First-principles data

Formula; Space group; Functional; Result
Bi4InSr2; P-4m2, No. 115; r2SCAN+rVV10; "E_above_hull 67 meV/atom; cohesion energy 2.96 eV per atom; D(E_F) 0.62 per eV per atom; band-structure Sommerfeld coefficient γ_band 10.22 mJ/(mol K²); crystal density 7.69 g cm⁻³; ΔE_f with SOC -0.601 eV per atom"
RbIrP2O8; R-3, No. 148; r²SCAN; "E_above_hull 13 meV/atom; cohesion energy 5.00 eV per atom; D(E_F) 0.20 per eV per atom; band-structure Sommerfeld coefficient γ_band 5.8 mJ/(mol K²); crystal density 4.48 g cm⁻³; ΔE_f with SOC -1.903 eV per atom"
Cu7PdNi4; P-1, No. 2; r²SCAN; "E_above_hull 64 meV/atom; cohesion energy 4.13 eV per atom; D(E_F) 0.69 per eV per atom; band-structure Sommerfeld coefficient γ_band 19.4 mJ/(mol K²); crystal density 9.54 g cm⁻³"
CaSn2As2; R-3m; r2SCAN+rVV10; "E_above_hull 0.0 meV/atom; cohesion energy 3.68 eV per atom; D(E_F) 0.06 per eV per atom; band-structure Sommerfeld coefficient γ_band 0.70 mJ/(mol K²); crystal density 5.47 g cm⁻³; ΔE_f with SOC -0.627 eV per atom"
GaBiCl; P-1, No. 2; r2SCAN+rVV10; "E_above_hull 50 meV/atom; cohesion energy 2.88 eV per atom; D(E_F) 0.005 per eV per atom; band-structure Sommerfeld coefficient γ_band 0.036 mJ/(mol K²); crystal density 5.87 g cm⁻³; ΔE_f with SOC -0.581 eV per atom"
In2V3HfC2; P3m1, No. 156; r²SCAN; "E_above_hull 54 meV/atom; cohesion energy 5.54 eV per atom; D(E_F) 0.53 per eV per atom; band-structure Sommerfeld coefficient γ_band 10.00 mJ/(mol K²); crystal density 8.42 g cm⁻³; ΔE_f with SOC -0.489 eV per atom"
Pt3Sc2Ca; P4/mmm, No. 123; r²SCAN; "E_above_hull 0.0 meV/atom; cohesion energy 5.75 eV per atom; D(E_F) 0.50 per eV per atom; band-structure Sommerfeld coefficient γ_band 7.08 mJ/(mol K²); crystal density 10.52 g cm⁻³; ΔE_f with SOC -1.180 eV per atom"
GaSc5Ge2; I4/mcm, No. 140; r²SCAN; "E_above_hull 62 meV/atom; cohesion energy 4.59 eV per atom; D(E_F) 0.48 per eV per atom; band-structure Sommerfeld coefficient γ_band 8.96 mJ/(mol K²); crystal density 4.45 g cm⁻³"
Nb3Ti3Si2; R32, No. 155; r²SCAN; "E_above_hull 96 meV/atom; cohesion energy 5.78 eV per atom; D(E_F) 1.16 per eV per atom; band-structure Sommerfeld coefficient γ_band 21.92 mJ/(mol K²); crystal density 6.19 g cm⁻³"
Ga4Pt4Ba3; Cmcm, No. 63; r²SCAN; "E_above_hull 56 meV/atom; cohesion energy 4.52 eV per atom; D(E_F) 0.41 per eV per atom; band-structure Sommerfeld coefficient γ_band 10.7 mJ/(mol K²); crystal density 9.29 g cm⁻³; ΔE_f with SOC -0.837 eV per atom"
MgIn4SnS8; R3m; r²SCAN; "E_above_hull 74 meV/atom; cohesion energy 3.52 eV per atom; D(E_F) 0.20 per eV per atom; band-structure Sommerfeld coefficient γ_band 6.4 mJ/(mol K²); crystal density 4.29 g cm⁻³; ΔE_f with SOC -0.790 eV per atom"
Fe4Ni15Pt; P4/mmm; r²SCAN; "E_above_hull 13 meV/atom; cohesion energy 4.82 eV per atom; D(E_F) 0.71 per eV per atom; band-structure Sommerfeld coefficient γ_band 33.6 mJ/(mol K²); crystal density 9.75 g cm⁻³; ΔE_f with SOC -0.114 eV per atom"